r²SCAN+rVV10 gives Ba2Cu2As3 [Cmcm] a mean interband ε2 from 800 to 2500 nm of 11. r²SCAN predicts that tetragonal Ca2Cu3AgAs4 [P-4m2] has a mean interband ε2 from 800 to 2500 nm of 19.